Simulation summary

Compound; Space group; Theory; Result
Ti6VIr5; Immm; r²SCAN; "energy above hull 7 meV/atom; cohesive energy 6.57 eV/atom; states at Fermi level 0.44 per eV per atom; unenhanced Sommerfeld coefficient 12.4 mJ/(mol K²); density 12.21 g/cm³; formation energy with spin-orbit coupling -0.869 eV/atom"
FeNiRuGe; F-43m; r²SCAN; "energy above hull 102 meV/atom; cohesive energy 4.99 eV/atom; states at Fermi level 1.18 per eV per atom; unenhanced Sommerfeld coefficient 11.12 mJ/(mol K²); density 9.51 g/cm³"